Formula; Space group; Functional; Remark; Total magnetic moment [μB/formula unit]
triclinic LiMg3Ti7SiO16; P1; HSE; -; 0.00
tetragonal MnRh2Ir5; I4/mmm; r²SCAN; -; 1.97
tetragonal Ti2Ru4SnSi; P4/mmm; r²SCAN; -; 0.00
cubic NaLaFeTaO6; F-43m; vdW-DF-C09; another spin order may be lower; 4.49
monoclinic Na2AgPuBr6; P2_1/c; r2SCAN+U; -; 5.0
C15 UAl2; -; PBEsol+SOC; other calculations of this phase find no net moment; 1.94
orthorhombic NaV3O7; Pmn2_1; r2SCAN+U; -; 0.00
monoclinic PdCo2Pt5Ni2; P2/m; LDA+SOC; another spin order may be lower; 6.52
KCaBi; Pnma; r²SCAN; -; 0.00
monoclinic Rb3NpF7; Cm; r2SCAN+U; -; 3.00
V5Fe3; Cmmm; GGA-PBEsol; -; 0.25
GdCuO3; R-3c; HSE; -; 0.00
trigonal AuNiF6; P3; r2SCAN+rVV10; another spin order may be lower; 1.31
rhombohedral Au3SBr; R3m; HSE06+D3; -; 0.00
UAu2Al2; Cmme; MS0; not the ground state; 2.90
tetragonal Cu2HgSnSe4; P-42_1m; r2SCAN+rVV10; -; 0.00
cubic Ba2MnCl6; Fm-3m; GGA-PBE; -; 0.00
RuCo2AlC; P4/mmm; PBEsol+SOC; other calculations of this phase find no net moment; 0.87
Na2Sn3O7; P-1; r²SCAN; -; 0.00
tetragonal Ca2FeO3Br; P4/nmm; HSE06+D3(BJ); not the ground state; 5.00
hexagonal RbBa2PCl2; P6_3/mmc; r2SCAN+rVV10; -; 0.00
hexagonal RbMnBr3; P6_3/mmc; r2SCAN+rVV10; not the ground state; 5.0
rocksalt RbF; -; PBE0; -; 0.00
D023 MnPd3; I4/mmm; GGA-PBEsol; other calculations of this phase find no net moment; 4.55